At the r2SCAN+rVV10 level, Mg₂TeS (space group R3m) (T/K = 600) shows an intragrain lattice thermal conductivity along a for a grain size of 100 nm of 4.2 W/(m K), an intragranular κ_lat along the b axis (grain size 100 nm) of 4.2 W/(m K) and a lattice thermal conductivity along the c axis within a single 100 nm grain of 2.3 W/(m K).
According to r2SCAN meta-GGA, AlPSeS3 (space group P1) (at 600 K) has an intragrain lattice thermal conductivity along a for a grain size of 100 nm of 2.0 W/(m K), an intragranular κ_lat along the b axis (grain size 100 nm) of 1.9 W/(m K) and a lattice thermal conductivity along the c axis within a single 100 nm grain of 2.1 W/(m K).
According to r2SCAN meta-GGA, BeIn₂S₄ (space group I4̄2m) (T/K = 300) has an intragrain lattice thermal conductivity along a for a grain size of 100 nm of 4.3 W/(m K), an intragranular κ_lat along the b axis (grain size 100 nm) of 4.3 W/(m K) and a lattice thermal conductivity along the c axis within a single 100 nm grain of 4.1 W/(m K).
At the r2SCAN meta-GGA level, In₂IrO₆ (space group Pnnm) (T/K = 600) shows an intragrain lattice thermal conductivity along a for a grain size of 100 nm of 1.4 W/(m K), an intragranular κ_lat along the b axis (grain size 100 nm) of 2.9 W/(m K) and a lattice thermal conductivity along the c axis within a single 100 nm grain of 2.3 W/(m K).
At the r2SCAN meta-GGA level, AuInS2 (space group R-3m) (at 300 K) shows an intragrain lattice thermal conductivity along a for a grain size of 100 nm of 3.6 W/(m K), an intragranular κ_lat along the b axis (grain size 100 nm) of 3.6 W/(m K) and a lattice thermal conductivity along the c axis within a single 100 nm grain of 8.7 W/(m K).
At the r2SCAN+U level, mullite-type LaMn₂O₅ (T/K = 600) shows an intragrain lattice thermal conductivity along a for a grain size of 100 nm of 2.7 W/(m K), an intragranular κ_lat along the b axis (grain size 100 nm) of 4.0 W/(m K) and a lattice thermal conductivity along the c axis within a single 100 nm grain of 4.5 W/(m K).
At the r2SCAN meta-GGA level, Ca₂ZrTiGe₂O₁₀ (space group P1̄) (T/K = 600) shows an intragrain lattice thermal conductivity along a for a grain size of 100 nm of 1.9 W/(m K), an intragranular κ_lat along the b axis (grain size 100 nm) of 2.0 W/(m K) and a lattice thermal conductivity along the c axis within a single 100 nm grain of 1.9 W/(m K).
At the r2SCAN meta-GGA level, bowieite (rhodium(III) sulfide) (T/K = 600) shows an intragrain lattice thermal conductivity along a for a grain size of 100 nm of 5.2 W/(m K), an intragranular κ_lat along the b axis (grain size 100 nm) of 6.9 W/(m K) and a lattice thermal conductivity along the c axis within a single 100 nm grain of 6.8 W/(m K).
At the r2SCAN meta-GGA level, BaPtRuO6 (space group P312) (at 300 K) (remark: metallic, and in good metals electrons carry most of the heat; the lattice part leaves out scattering by electrons, so may be too high) shows an intragrain lattice thermal conductivity along a for a grain size of 100 nm of 4.9 W/(m K), an intragranular κ_lat along the b axis (grain size 100 nm) of 4.9 W/(m K) and a lattice thermal conductivity along the c axis within a single 100 nm grain of 1.9 W/(m K).